Computed values

crystal, symmetry, functional, result
Ba-Ag-Sn compound Ba2AgSn, Fm-3m, r2SCAN, unit cell volume (16 atoms) 583.4 Å³; volume per atom 36.46 Å³
CdHgZn6Te7Se, Cm, PBEsol, conventional cell volume 920.1 Å³; number of formula units Z 2
Hf6ON2, P-31m, r2SCAN, unit cell volume (9 atoms) 137.5 Å³
Ru-Co-Al compound Ru3CoAl4, I4/mmm, PBEsol, unit cell volume 204.0 Å³; number of formula units Z 2